Calculated properties

r2SCAN predicts that B2 Ge1 Rh5 Zn2 in P4/mbm has a mean interband ε2 from 800 to 2500 nm of 33.